Computed values

With r2SCAN, we obtain for AuHf [P4/nmm] a unit cell volume (Z = 2) of 76.72 Å³.
With PBEsol, we obtain for Fe₃WSr₄O₁₂ [P4/mmm] a unit cell volume (20 atoms) of 233.0 Å³.
With MACE-MPA-0 (machine-learned potential), we obtain for Hf₃ScC₂S₂ [P3m1] a unit cell volume (8 atoms) of 119.8 Å³.
Calculations on Sr2ZnBi2 [Ibam] with PBE+D3 yield a unit cell volume (20 atoms) of 678.8 Å³.
Calculations on MgTeO₄ [P2₁/c] with HSE06+D3 yield a unit cell volume (12 atoms) of 130.0 Å³.
Calculations on Co₂ZrP₂ [P3̄m1] with r2SCAN yield a unit cell volume (Z = 1) of 69.52 Å³.
With PBEsol, we obtain for ZnAg₄Mg₂Ba [R3̄m] a unit cell volume (hexagonal axes, Z = 3) of 525.7 Å³.
Calculations on MoW₂Ge₆ [C222] with PBEsol yield a unit cell volume (Z = 2) of 268.5 Å³.
Calculations on Pt [Fm-3m] with PBEsol yield a unit cell volume of 60.14 Å³ and a number of atoms in the cell of 4.
With r2SCAN, we obtain for InZrSc₂ [P4/mmm] a unit cell volume (4 atoms) of 92.58 Å³.
Calculations on Cu₆Pt₇NiCo₂ [P1] with EAM (force field) yield a unit cell volume of 205.0 Å³ and a number of atoms in the cell of 16.
Calculations on Sc3Ga2N5 [I4/mmm] with PET-OMAD-S (machine-learned potential) yield a unit cell volume (20 atoms) of 211.4 Å³.
Calculations on Sn₂AgYS₄ [P2/m] with MACE-MPA-0 (machine-learned potential) yield a unit cell volume of 187.9 Å³ and a number of formula units Z of 1.
Calculations on Ti₂PbO₆ [Pbcn] with HSE06 yield a unit cell volume of 400.3 Å³ and a number of formula units Z of 4.
Calculations on Mn₄TiNb [F4̄3m] with PBEsol yield a unit cell volume (24 atoms) of 299.9 Å³.
Calculations on RbHgPdF6 [C2] with r2SCAN yield a unit cell volume (18 atoms) of 346.0 Å³.
Calculations on Al₂IrLi₃ [R3m] with r2SCAN yield a unit cell volume (hexagonal axes) of 575.3 Å³ and a number of formula units Z of 6.
With r2SCAN, we obtain for Ga₂MnTi₃C₂ [P3m1] a unit cell volume (Z = 1) of 104.1 Å³ and a volume per atom of 13.01 Å³.
Calculations on ScBaLiSb₂ [I4̄m2] with HSE06 yield a unit cell volume of 300.6 Å³, a number of atoms in the cell of 10 and a volume per atom of 30.06 Å³.
Calculations on hexagonal cadmium(II) selenide with PBEsol yield a unit cell volume of 113.0 Å³ and a number of formula units Z of 2.
With r2SCAN, we obtain for La₄CTe [C2/c] a unit cell volume of 748.3 Å³ and a number of atoms in the cell of 24.
Calculations on NiIrNb₂Si₂ [R3̄m] with MACE-MPA-0 (machine-learned potential) yield a unit cell volume (hexagonal axes, 18 atoms) of 295.2 Å³.
Calculations on Pd9CuIn2 [P4/mmm] with r2SCAN yield a unit cell volume (Z = 1) of 184.4 Å³.
With HSE06, we obtain for AcNaPo₂ [R3̄m] a unit cell volume (hexagonal axes, Z = 3) of 474.1 Å³.